[r²SCAN] CaMgCu2 [No. 62]: calculated Eg = 0.0 eV